First-principles data

Compound & Symmetry & System & Theory & Remark & Calculated minimum direct band gap [eV] & measured \\
\hline
chalcopyrite CdSnP2 & I-42d & on the r2SCAN+rVV10 structure & HISS & - & 1.58 & band gap = 1.17 eV (chalcopyrite, 298 K, direct) \\
hexagonal TmTbH$_2$Br$_4$ & P$\bar{6}$m2, no. 187 & - & HSE06 & 4f levels left out & 4.68 & - \\